DFT results

monoclinic AuSbTe₃ in #11
functional: r2SCAN+rVV10
unit cell volume: 278.8 Å³
number of atoms in the cell: 10

tetragonal NbO₂ (niobium oxide) in #141
functional: r2SCAN meta-GGA
unit cell volume (Z = 4): 141.8 Å³

MoO3 in P4/nmm
functional: SevenNet-0 (machine-learned potential)
conventional cell volume: 118.6 Å³
number of atoms in the cell: 8

hexagonal CsEuO₂ (cesium europium oxide) in #194
functional: r2SCAN meta-GGA
cell volume V (Z = 2): 154.7 Å³